Computed values

- orthorhombic MnRh$_{6}$Al$_{5}$ in Cmmm: PBEsol unit cell volume 316.4 Å³, number of atoms in the cell 24
- monoclinic CuZnO$_{2}$ in C2/m: PBE unit cell volume (Z = 4) 158.1 Å³
- Au3In2Sn in R32: HSEsol+SOC cell volume (hexagonal axes) 390.4 Å³, number of atoms in the cell 18, volume per atom 21.69 Å³
- monoclinic Zn$_{2}$AlSbN$_{4}$ in Pc: r2SCAN volume of the unit cell 195.0 Å³, number of formula units Z 2
- cubic Na$_{2}$O (sodium monoxide) in Fm-3m: r2SCAN cell volume V (12 atoms) 166.2 Å³
- Cs2Hg3Te4 in Ibam: r²SCAN+rVV10 conventional cell volume (Z = 8) 2723 Å³
- triclinic LiTeBr$_{4}$ in P-1: r²SCAN+rVV10 unit-cell volume (Z = 4) 721.7 Å³
- InGaSe2 in P63mc: HSE06+D3 unit cell volume 206.8 Å³, number of formula units Z 2, volume per atom 25.85 Å³
- LiNiBeSi in F-43m: r2SCAN conventional cell volume (Z = 4) 161.4 Å³
- trigonal Hf$_{3}$NbBi$_{2}$P$_{2}$ in P3m1: r2SCAN cell volume (Z = 1) 166.6 Å³, volume per atom 20.83 Å³
- tetragonal Ti$_{4}$C$_{3}$ in I4/mmm: r2SCAN unit-cell volume (Z = 2) 160.9 Å³
- MnCl3 in P31: r²SCAN+rVV10 volume of the conventional unit cell (Z = 3) 264.6 Å³, volume per atom 22.05 Å³